Calculated properties

Calculations on orthorhombic Hf$_6$CoZn$_5$ (#71) with r²SCAN yield a hull distance of 23 meV atom⁻¹, a cohesive energy of 4.44 eV/atom, an electronic DOS g(E$_F$) of 0.47 per eV per atom, a bare Sommerfeld coefficient of 13.4 mJ/(mol K²), a ρ of 11.58 g/cm³ and a formation enthalpy with spin-orbit coupling of -0.252 eV/atom. Calculations on YCoB4 (Pbam) with r²SCAN yield a hull distance of 0.0 meV atom⁻¹, a cohesive energy of 6.20 eV/atom, an electronic DOS g(E$_F$) of 0.06 per eV per atom, a bare Sommerfeld coefficient of 0.90 mJ/(mol K²) and a ρ of 5.56 g/cm³. Calculations on tetragonal Zr$_2$Pd$_9$Cu (#123) with r²SCAN yield a hull distance of 12 meV atom⁻¹, a cohesive energy of 4.95 eV/atom, an electronic DOS g(E$_F$) of 0.48 per eV per atom, a bare Sommerfeld coefficient of 13.6 mJ/(mol K²) and a ρ of 10.78 g/cm³. With r²SCAN, we obtain for rhombohedral MgNi$_2$In$_4$ (#166) a hull distance of 65 meV atom⁻¹, a cohesive energy of 3.08 eV/atom, an electronic DOS g(E$_F$) of 0.46 per eV per atom, a bare Sommerfeld coefficient of 7.56 mJ/(mol K²) and a ρ of 6.88 g/cm³. With r²SCAN, we obtain for orthorhombic Sc$_2$CrB$_6$ (#55) a hull distance of 1 meV atom⁻¹, a cohesive energy of 6.20 eV/atom, an electronic DOS g(E$_F$) of 0.19 per eV per atom, a bare Sommerfeld coefficient of 4.05 mJ/(mol K²) and a ρ of 4.09 g/cm³. With r²SCAN, we obtain for hexagonal NbCoRu (#194) a hull distance of 36 meV atom⁻¹, a cohesive energy of 5.99 eV/atom, an electronic DOS g(E$_F$) of 0.58 per eV per atom, a bare Sommerfeld coefficient of 4.14 mJ/(mol K²) and a ρ of 10.24 g/cm³. Calculations on monoclinic RbNiRu$_2$O$_8$ (#12) with r2SCAN+U yield a hull distance of 61 meV atom⁻¹, an electronic DOS g(E$_F$) of 0.29 per eV per atom, a bare Sommerfeld coefficient of 8.2 mJ/(mol K²) and a ρ of 4.12 g/cm³. With r²SCAN, we obtain for La2NiPdGe2 (P-6m2) a hull distance of 34 meV atom⁻¹, a cohesive energy of 4.92 eV/atom, an electronic DOS g(E$_F$) of 1.05 per eV per atom, a bare Sommerfeld coefficient of 14.88 mJ/(mol K²) and a ρ of 7.31 g/cm³. With r2SCAN+rVV10, we obtain for monoclinic CuReBr$_6$ (#12) a hull distance of 29 meV atom⁻¹, a cohesive energy of 3.00 eV/atom, an electronic DOS g(E$_F$) of 0.35 per eV per atom, a bare Sommerfeld coefficient of 6.64 mJ/(mol K²), a ρ of 5.61 g/cm³ and a formation enthalpy with spin-orbit coupling of -0.366 eV/atom. With r2SCAN+rVV10, we obtain for orthorhombic ZrNiBi (#63) a hull distance of 52 meV atom⁻¹, a cohesive energy of 4.89 eV/atom, an electronic DOS g(E$_F$) of 0.55 per eV per atom, a bare Sommerfeld coefficient of 3.87 mJ/(mol K²), a ρ of 9.08 g/cm³ and a formation enthalpy with spin-orbit coupling of -0.409 eV/atom. Calculations on orthorhombic LaRhCu$_4$ (#65) with r²SCAN yield a hull distance of 0.0 meV atom⁻¹, a cohesive energy of 4.47 eV/atom, an electronic DOS g(E$_F$) of 0.31 per eV per atom, a bare Sommerfeld coefficient of 4.38 mJ/(mol K²) and a ρ of 8.79 g/cm³. Calculations on cubic Ba$_2$ThIrO$_6$ (#225) with r²SCAN yield a hull distance of 23 meV atom⁻¹, a cohesive energy of 6.15 eV/atom, an electronic DOS g(E$_F$) of 0.41 per eV per atom, a bare Sommerfeld coefficient of 9.8 mJ/(mol K²), a ρ of 8.47 g/cm³ and a formation enthalpy with spin-orbit coupling of -2.757 eV/atom. With r²SCAN, we obtain for cubic La$_{12}$Ni$_6$Ga (#204) a hull distance of 0.0 meV atom⁻¹, a cohesive energy of 4.37 eV/atom, an electronic DOS g(E$_F$) of 0.96 per eV per atom, a bare Sommerfeld coefficient of 42.8 mJ/(mol K²) and a ρ of 6.62 g/cm³. With r²SCAN, we obtain for orthorhombic FeCu (#67) a hull distance of 65 meV atom⁻¹, a cohesive energy of 4.21 eV/atom, an electronic DOS g(E$_F$) of 0.47 per eV per atom, a bare Sommerfeld coefficient of 2.22 mJ/(mol K²) and a ρ of 8.45 g/cm³. With r²SCAN, we obtain for orthorhombic LaUPu$_2$O$_8$ (#47) a hull distance of 30 meV atom⁻¹, a cohesive energy of 6.85 eV/atom, an electronic DOS g(E$_F$) of 0.45 per eV per atom, a bare Sommerfeld coefficient of 12.8 mJ/(mol K²), a ρ of 10.13 g/cm³ and a formation enthalpy with spin-orbit coupling of -3.657 eV/atom. Calculations on tetragonal Sc$_5$IrPt$_4$ (#123) with r²SCAN yield a hull distance of 17 meV atom⁻¹, a cohesive energy of 6.26 eV/atom, an electronic DOS g(E$_F$) of 0.49 per eV per atom, a bare Sommerfeld coefficient of 11.5 mJ/(mol K²), a ρ of 11.37 g/cm³ and a formation enthalpy with spin-orbit coupling of -1.240 eV/atom. Calculations on MoNi2Rh (Pmm2) with r²SCAN yield a hull distance of 32 meV atom⁻¹, a cohesive energy of 5.20 eV/atom, an electronic DOS g(E$_F$) of 0.69 per eV per atom, a bare Sommerfeld coefficient of 6.52 mJ/(mol K²) and a ρ of 10.5 g/cm³. Calculations on Mn2FeGeC (C2/m) with r²SCAN yield a hull distance of 69 meV atom⁻¹, a cohesive energy of 4.57 eV/atom, an electronic DOS g(E$_F$) of 0.38 per eV per atom, a bare Sommerfeld coefficient of 4.45 mJ/(mol K²) and a ρ of 6.78 g/cm³. With r²SCAN, we obtain for Hf2Zr3Sb3 (P63/mcm) a hull distance of 41 meV atom⁻¹, a cohesive energy of 5.35 eV/atom, an electronic DOS g(E$_F$) of 0.68 per eV per atom, a bare Sommerfeld coefficient of 12.80 mJ/(mol K²), a ρ of 9.30 g/cm³ and a formation enthalpy with spin-orbit coupling of -0.675 eV/atom. With r²SCAN, we obtain for rhombohedral BaCu$_2$Zn (#160) a hull distance of 22 meV atom⁻¹, a cohesive energy of 2.93 eV/atom, an electronic DOS g(E$_F$) of 0.61 per eV per atom, a bare Sommerfeld coefficient of 5.72 mJ/(mol K²) and a ρ of 6.11 g/cm³. Calculations on monoclinic La$_6$C$_2$O$_2$N (#12) with r²SCAN yield a hull distance of 36 meV atom⁻¹, a cohesive energy of 5.99 eV/atom, an electronic DOS g(E$_F$) of 0.33 per eV per atom, a bare Sommerfeld coefficient of 8.6 mJ/(mol K²) and a ρ of 6.59 g/cm³. Calculations on Ti6IrBi (Pm-3) with r²SCAN yield a hull distance of 28 meV atom⁻¹, a cohesive energy of 5.06 eV/atom, an electronic DOS g(E$_F$) of 1.05 per eV per atom, a bare Sommerfeld coefficient of 19.84 mJ/(mol K²), a ρ of 8.44 g/cm³ and a formation enthalpy with spin-orbit coupling of -0.363 eV/atom. Calculations on orthorhombic V$_3$O$_5$F (#31) with r²SCAN yield a hull distance of 6 meV atom⁻¹, a cohesive energy of 6.00 eV/atom, an electronic DOS g(E$_F$) of 0.29 per eV per atom, a bare Sommerfeld coefficient of 6.21 mJ/(mol K²) and a ρ of 4.58 g/cm³. Calculations on Hf2Pd3CuAl2 (P3m1) with r²SCAN yield a hull distance of 13 meV atom⁻¹, a cohesive energy of 5.23 eV/atom, an electronic DOS g(E$_F$) of 0.35 per eV per atom, a bare Sommerfeld coefficient of 6.56 mJ/(mol K²), a ρ of 10.03 g/cm³ and a formation enthalpy with spin-orbit coupling of -0.717 eV/atom.